Calculated properties

## monoclinic hafnia (space group P2₁/c), (Sn_{Hf} + Nᵢ) complex
r²SCAN results
remark: Sn_Hf–N_i(+5) may not be converged
metastable (5+/4+) defect level above the top of the valence band: -0.39 eV